DFT results

r2SCAN meta-GGA run on Ir2Ga in P2/m, monoclinic finished: formation energy = -0.25 eV/atom
r2SCAN meta-GGA run on MgMnGe in P4/nmm finished: log moment slope with log volume = 0.63, hydrostatic bulk modulus = 67.2 GPa
r²SCAN+rVV10 run on Pm-3m LaAlO3(110) on F-43m SiC(110) finished: work of separation = 3.16 J/m², shortest distance across = 1.68 Å, interface dipole = -1.99 eV
HSE06 hybrid DFT run on Al2AsP in P-4m2, As vacancy (remark: further charges may be stable) finished: transition level above valence band (+3/+1) = 0.31 eV, transition level below conduction band (+3/+1) = 1.60 eV, transition level above valence band (+1/-1) = 1.33 eV, transition level below conduction band (+1/-1) = 0.58 eV
r²SCAN+U shifted to the HSE06 gap run on MgMn4Ta4Nb4O24 in P2, monoclinic finished: calculated onset above band gap = 0.07 eV, onset of direct absorption at 10 per μm = 1.59 eV, direct absorption at 589 nm = 4.9 per μm, efficiency of an ideal solar cell 0.5 μm thick by direct absorption = 30.2 %
RPA on RPBE's orbitals, for r²SCAN+rVV10's lowest face run on Y2Ni12P7 in P-6, hexagonal finished: surface energy by the RPA = 1.55 J/m²
r²SCAN+rVV10 run on Lu2O3(110) [Ia-3] on top of RuAl(110) [Pm-3m] (remark: an idealized interface; this method failed its lab check) finished: inverse interface capacitance with frozen ions = 0.0 m²/F, added equivalent oxide thickness with frozen ions = 0.0 Å
r²SCAN+U run on MnPt3O6 in Cmmm, orthorhombic, at 600 K finished: lattice thermal conductivity (a) = 14 W/(m K), lattice thermal conductivity (b) = 10 W/(m K), lattice thermal conductivity (c) = 18 W/(m K)
MACE-MPA-0 (machine-learned potential) run on La3NiAg2 in P4/mmm, tetragonal finished: lowest optical phonon at the zone centre (negative if imaginary) = 28.96 cm⁻¹
r²SCAN+rVV10 run on Al2BiSbO8 in Cmmm, orthorhombic finished: formation energy = -2.20 eV/atom
r²SCAN+U run on BiCo4O8 in C2/m finished: other spins edge below the valence band top = 0.01 eV, other spins edge above the conduction band bottom = 0.08 eV
r²SCAN+rVV10 run on F-43m ScNiSb(110) on Pnma GeS(001) finished: work of separation = 1.33 J/m², shortest distance across = 2.21 Å, interface dipole = -0.64 eV
r2SCAN meta-GGA run on RaBeH4 in Ama2, orthorhombic finished: electron density of states mass = 0.92 m_e, effective density of conduction states at 300 K = 2.2e+19 per cm³, distance to the next conduction band = 0.88 eV, hole mass = 2.0 m_e, hole density of states mass = 3.4 m_e, effective density of valence states at 300 K = 1.6e+20 per cm³
r2SCAN meta-GGA run on Ta4NbSn in C2/m, monoclinic, Sn-119 Mossbauer data finished: isomer shift against CaSnO3 or SnO2 (Sn) = 1.39 mm/s, quadrupole splitting (Sn) = 0.29 mm/s, field gradient Vzz (Sn) = -3.39 ×10²¹ V/m², field gradient's asymmetry (Sn) = 0.41
r2SCAN meta-GGA run on FeIrAl2 in P4/mmm, tetragonal finished: states at the Fermi level = 0.15 per eV per atom
HSE06 hybrid DFT run on Cs4Sc6CCl13 in I41/amd, tetragonal finished: sizes of the largest moments within atomic spheres (Sc) = 0.12 μB
r²SCAN with HSE06 band edges run on In2Ti2O7 in C2/m, Co on In's site (remark: further charges may be stable) finished: zero phonon line (hole capture at charge -1) = 2.54 eV, relaxation energy (hole capture at charge -1) = 0.68 eV, mean phonon energy (hole capture at charge -1) = 80 meV, lower bound on the Huang Rhys factor (hole capture at charge -1) = 8.5, emission peak if radiative (hole capture at charge -1) = 1.86 eV
r²SCAN+rVV10 with HSE06 band edges run on tin telluride in Pnma, orthorhombic, In atom occupying a Sn lattice site (In_Sn), in the growth that favours it most finished: formation energy with Fermi level at valence band top (charge +1) = 0.89 eV, formation energy with Fermi level at valence band top (charge 0) = 0.62 eV, formation energy with Fermi level at valence band top (charge -1) = 0.62 eV
r2SCAN meta-GGA run on LaYCo2Si4 in Pm, monoclinic finished: formation energy = -0.71 eV/atom
r²SCAN with spin–orbit coupling run on Sr2CrSbO6 in I4/m, tetragonal finished: orbital moments (spins along c, Cr) = -0.031 μB
TPSS run on RuTi2NbN4 in R3m (remark: doubtful: it includes the strain energy of another functional's geometry) finished: formation energy = -0.96 eV/atom
r2SCAN meta-GGA run on Sr4As2HBr in R-3m, rhombohedral finished: formation energy = -1.44 eV/atom
r²SCAN+rVV10 run on Ra2AcAg5S6 in C2/m, monoclinic finished: band centre from the valence band top (filled shells, S 3p) = -2.46 eV
r2SCAN meta-GGA run on Ca2Ni12P7 in P-6, hexagonal finished: plasma energy = 2.5 eV, root mean square Fermi speed = 0.21 ×10⁶ m/s, states of both spins at Fermi level = 0.71 per eV per atom, electron phonon coupling lambda = 0.51, transport electron phonon coupling = 0.53, phonon energy below which half of the transport coupling lies = 17 meV